DFT results

formula	symmetry	case	method	net magnetization [μB/atom]
NbCo3Ba4O12	P1, #1	-	r2SCAN+U	0.0
TiCoIn	Cmcm	-	r2SCAN	0.0
VRuO5	C2/c, #15	-	r2SCAN+rVV10	0.0
Mn2RuAuSb2	P-4m2	-	WC	1.2
TaAu2F3	R-3m, #166	-	r2SCAN	0.0
Rh3CoO8	R-3m, #166	-	LDA	0.0
Co2PdSn4Se12	C2/m	-	r2SCAN+rVV10	0.0
VBO4	I-4, #82	-	HSE06	0.0
Al2Si	Cmcm, #63	-	r2SCAN	0.0
Ni4Pt4Ga	I4/mmm	-	r2SCAN	0.4
VMo3Se5Te3	P3m1	-	HSE06	0.1
CuMnLaP2	I-4m2, #119	-	r2SCAN	0.0
Co2NiSiO4	Cm, #8	-	r2SCAN+U	0.8
InFeO2Cl2	Pmm2, #25	-	r2SCAN+U+rVV10	0.0
ReRb3O5	P-1, #2	-	r2SCAN0	0.0
Co2MnMg	P4/mmm, #123	-1.5% isotropic strain within the (001) plane	r2SCAN+SOC	1.0